r²SCAN with HSE06 band edges predicts that a substitutional Al impurity at the Zn site in AsP$_{3}$Si$_{2}$Zn$_{2}$ (C2) (optimal growth conditions for forming the defect) (remark: further charges may be stable) has a formation energy with Fermi level at valence band top (charge +1) of -0.68 eV and a formation energy with Fermi level at valence band top (charge 0) of 1.18 eV. r²SCAN with HSE06 band edges gives a substitutional F impurity at the O site in GeO$_{8}$Ti$_{3}$ (C222) (crystallographic site 8l, frac. coords. 0.25 0.46 0.75, growth regime where the defect forms most easily) (remark: further charges may be stable) a formation energy with Fermi level at valence band top (charge +1) of -3.03 eV. r²SCAN+rVV10 with HSE06 band edges predicts that a substitutional Pm impurity at the Ge site in BaGeS$_{4}$Si (P2$_{1}$/m) (optimal growth conditions for forming the defect) has a formation energy with Fermi level at valence band top (charge +1) of -0.22 eV, a formation energy with Fermi level at valence band top (charge 0) of 2.44 eV and a formation energy with Fermi level at valence band top (charge -1) of 5.55 eV. r²SCAN+rVV10 with HSE06 band edges predicts that an Al self-interstitial in AlAs$_{2}$In (R3m) (optimal growth conditions for forming the defect) (remark: further charges may be stable) has a formation energy with Fermi level at valence band top (charge +3) of 1.00 eV, a formation energy with Fermi level at valence band top (charge +2) of 1.74 eV, a formation energy with Fermi level at valence band top (charge +1) of 2.80 eV and a formation energy with Fermi level at valence band top (charge 0) of 4.17 eV.